| Compound | Symmetry | System | measured | Functional | Remark | Result |
|---|---|---|---|---|---|---|
| cubic dipalladium silicide (Pd2Si) | Fm-3m | - | - | revPBE | - | DOS near EF (about ±0.2 eV) 0.579 states/eV per atom; average band velocity magnitude at EF 5.644 10⁵ m/s |
| vacancy-ordered double perovskite Rb2WCl6 | Fm-3m | - | - | LAK | - | DOS near EF (about ±0.2 eV) 1.302 states/eV per atom |
| kotulskite (PdTe) | P63/mmc | +0.75% biaxial strain in the (0001) plane | - | PBE | - | DOS near EF (about ±0.2 eV) 0.495 states/eV per atom; average band velocity magnitude at EF 6.024 10⁵ m/s |
| bcc elemental sodium | - | - | plasma energy 5.91 eV (from optical plasma edge, core polarisation neglected) | r²SCAN | - | DOS near EF (about ±0.2 eV) 0.442 states/eV per atom; average band velocity magnitude at EF 11.21 10⁵ m/s; ħω_p (directional average) 6.119 eV; ⟨ρλ⟩ (orientational average) 14.27 10⁻¹⁶ Ω m² |
| tetragonal MoSiC2 | P-4m2 | - | - | PBE | - | DOS near EF (about ±0.2 eV) 0.696 states/eV per atom; average band velocity magnitude at EF 3.792 10⁵ m/s |
| L12 ScIn3 | - | - | - | PBE | - | DOS near EF (about ±0.2 eV) 0.491 states/eV per atom |
| hcp yttrium | P63/mmc | +1.5% (0001) biaxial strain | - | PBE | - | DOS near EF (about ±0.2 eV) 1.891 states/eV per atom; average band velocity magnitude at EF 2.729 10⁵ m/s; ħω_p (directional average) 3.972 eV; basal-plane Drude plasma energy ħω_p 3.306 eV; intraband plasma frequency ωp (E ∥ c) 5.046 eV; ⟨ρλ⟩ (orientational average) 10.51 10⁻¹⁶ Ω m² |
| tetragonal TiWRhCu | P4mm | - | - | r2SCAN+SOC | - | DOS near EF (about ±0.2 eV) 0.680 states/eV per atom; average band velocity magnitude at EF 2.712 10⁵ m/s |
| cubic AgZnP | F-43m | - | - | AM05 | - | DOS near EF (about ±0.2 eV) 0.088 states/eV per atom |
| Ti2InB | P63/mmc | on the lattice of Ti2InC | - | PW91 | - | DOS near EF (about ±0.2 eV) 0.579 states/eV per atom |
| tetragonal SrAg2Si2 | I4/mmm | - | - | rev-vdW-DF2 | - | DOS near EF (about ±0.2 eV) 0.286 states/eV per atom |
| trigonal AuPd2AgSn2 | P-3m1 | in the AuPd2InSn2 lattice | - | PBEsol | - | DOS near EF (about ±0.2 eV) 0.379 states/eV per atom; ħω_p (directional average) 6.458 eV; basal-plane Drude plasma energy ħω_p 6.764 eV; intraband plasma frequency ωp (E ∥ c) 5.796 eV; ⟨ρλ⟩ (orientational average) 11.45 10⁻¹⁶ Ω m²; basal-plane ρλ 10.61 10⁻¹⁶ Ω m² |
| TiNb2Al | P4/mmm | - | - | PBEsol | - | DOS near EF (about ±0.2 eV) 1.023 states/eV per atom; average band velocity magnitude at EF 2.676 10⁵ m/s; modulus of rigidity (Hill average) 41.16 GPa; isotropic Young's modulus in the Voigt–Reuss–Hill (VRH) scheme 113.2 GPa; elastic constant C11 174.1 GPa; elastic constant C12 158.4 GPa |
| cubic Li2RhAl | F-43m | in the Li2AgAl lattice | - | rSCAN | - | DOS near EF (about ±0.2 eV) 0.360 states/eV per atom; average band velocity magnitude at EF 7.372 10⁵ m/s |
| B2 cobalt monoaluminide | Pm-3m | - | - | AM05 | - | DOS near EF (about ±0.2 eV) 0.434 states/eV per atom; average band velocity magnitude at EF 3.272 10⁵ m/s |
| TiReS3Te | P3m1 | - | - | PBE+D3(BJ) | - | DOS near EF (about ±0.2 eV) 0.813 states/eV per atom |
| AuCu3-type YIn3 | - | - | - | PBEsol | - | DOS near EF (about ±0.2 eV) 0.443 states/eV per atom; average band velocity magnitude at EF 7.249 10⁵ m/s; modulus of rigidity (Hill average) 30.55 GPa; isotropic Young's modulus in the Voigt–Reuss–Hill (VRH) scheme 78.90 GPa; elastic constant C11 100.6 GPa; elastic constant C12 44.08 GPa |
| rhombohedral cadmium germanium nitride (CdGeN2) | R3m | in the ZnGeN2 lattice | - | LDA | - | DOS near EF (about ±0.2 eV) 0.094 states/eV per atom |
| tetragonal TaCoCuAl | P4mm | - | - | r²SCAN | - | DOS near EF (about ±0.2 eV) 0.575 states/eV per atom; average band velocity magnitude at EF 3.793 10⁵ m/s; ħω_p (directional average) 4.657 eV; basal-plane Drude plasma energy ħω_p 5.295 eV; intraband plasma frequency ωp (E ∥ c) 2.997 eV; ⟨ρλ⟩ (orientational average) 11.51 10⁻¹⁶ Ω m² |
| tetragonal CeRuPO | P4/nmm | under 15 GPa pressure | - | PBEsol | doubtful: the average over energy may be far from the value at the Fermi level itself, and can even change the other way | DOS near EF (about ±0.2 eV) 0.970 states/eV per atom; spin polarization P close to the Fermi level 25.70 % |
| rhombohedral GaAlPSb | R3m | - | - | LDA | - | DOS near EF (about ±0.2 eV) 0.047 states/eV per atom |
| alpha-ThSi2-type lanthanum disilicide | I41/amd | in the SrSi2 lattice | - | PBEsol | - | DOS near EF (about ±0.2 eV) 0.478 states/eV per atom; ħω_p (directional average) 4.839 eV; basal-plane Drude plasma energy ħω_p 4.915 eV; intraband plasma frequency ωp (E ∥ c) 4.684 eV; ⟨ρλ⟩ (orientational average) 14.05 10⁻¹⁶ Ω m²; basal-plane ρλ 13.74 10⁻¹⁶ Ω m² |
| NbZn3 | - | (111) thin film, about 9 Å thick, with iridium in place of the outermost zinc | - | LDA | - | DOS near EF (about ±0.2 eV) 0.703 states/eV per atom |
| B2S2Te | - | 2D sheet, bilayer, parallel stacking, S above subsurface S | - | PBE+D3(BJ) | - | DOS near EF (about ±0.2 eV) 0.298 states/eV per atom; binding energy per unit area between the two layers 0.417 J m-2 |
| AuAg | P4/mmm | - | - | LDA | - | DOS near EF (about ±0.2 eV) 0.229 states/eV per atom; average band velocity magnitude at EF 12.02 10⁵ m/s |
| ZrMo | Pm-3m | on the lattice of TiMo | - | PBEsol | - | DOS near EF (about ±0.2 eV) 1.218 states/eV per atom; average band velocity magnitude at EF 5.668 10⁵ m/s; ħω_p (directional average) 9.880 eV; ⟨ρλ⟩ (orientational average) 3.742 10⁻¹⁶ Ω m² |
| WN | P63/mmc | on the lattice of NbN | - | PBE | - | DOS near EF (about ±0.2 eV) 0.719 states/eV per atom; average band velocity magnitude at EF 4.299 10⁵ m/s |
| cubic SrBi3 | Pm-3m | - | - | LDA | doubtful | DOS near EF (about ±0.2 eV) 0.482 states/eV per atom; average band velocity magnitude at EF 9.192 10⁵ m/s |
| B2 rhodium aluminide | Pm-3m | under 1.5 GPa pressure | - | PBEsol | - | DOS near EF (about ±0.2 eV) 0.273 states/eV per atom; average band velocity magnitude at EF 5.106 10⁵ m/s; modulus of rigidity (Hill average) 103.0 GPa; isotropic Young's modulus in the Voigt–Reuss–Hill (VRH) scheme 267.4 GPa; elastic constant C11 325.0 GPa; elastic constant C12 167.7 GPa |
| tetragonal Ti2RuMo | P4/mmm | - | - | LDA | - | DOS near EF (about ±0.2 eV) 0.715 states/eV per atom; average band velocity magnitude at EF 5.364 10⁵ m/s |
| hcp Ag | P63/mmc | - | - | LDA | - | DOS near EF (about ±0.2 eV) 0.293 states/eV per atom |
| L12 trinickel silicide | - | under 3 GPa pressure | - | AM05 | doubtful | DOS near EF (about ±0.2 eV) 0.444 states/eV per atom |